[r2SCAN meta-GGA] NaBeB3O6 (Pna21): hull distance = 9 meV/atom, cohesive energy = 6.31 eV per atom, ρ_calc = 2.25 g cm⁻³